Calculated properties

NbCoSi in P-62m, no. 189 was studied in PET-OMat-S (machine-learned potential), where its unit cell volume equals 122.2 Å³ and its number of formula units Z equals 3.

Within r²SCAN, Pr2HfS5 in Pnma, no. 62 is found to have a volume of the conventional unit cell of 695.4 Å³, a number of atoms in the cell of 32 and a volume per atom of 21.73 Å³.

Within GGA-PBEsol, Pd2Co3In3 in P-62m, no. 189 is found to have a unit-cell volume (8 atoms) of 128.2 Å³ and a volume per atom of 16.03 Å³.

CsGeBrCl2 in Cm was studied in r2SCAN+rVV10, where its conventional cell volume (Z = 2) equals 321.3 Å³.

Ag3Te2 in P-3m1 was studied in GGA-PBEsol, where its unit cell volume (Z = 1) equals 117.1 Å³.

Within PBEsol+U, Mg2HgZnTeS3 in Cm is found to have a unit cell volume of 389.1 Å³ and a number of atoms in the cell of 16.

Within r²SCAN, Ca2In2O5 in I-42m, no. 121 is found to have a conventional cell volume of 264.1 Å³ and a number of formula units Z of 2.

Within PET-MAD-S 1.6 (machine-learned potential), CuSbS2 in Pmn21 (remark: doubtful: it relaxed to a cell whose proportions differ from the given one's by over 8%) is found to have a unit cell volume of 180.7 Å³ and a number of atoms in the cell of 8.

Within EAM (force field), Co2Pt3Ni2 in I4mm, no. 107 is found to have a unit cell volume (14 atoms) of 175.5 Å³.

Within DFT-LDA, PdGeTe4 in P2/m, no. 10 is found to have a conventional cell volume (6 atoms) of 151.4 Å³.

BaLaZr2O6 in Fm-3m, no. 225 was studied in SevenNet-0 (machine-learned potential), where its unit-cell volume equals 603.0 Å³ and its number of formula units Z equals 4.

Within SCAN+rVV10, CaScZnGa in F-43m, no. 216 is found to have a unit cell volume (Z = 4) of 331.8 Å³.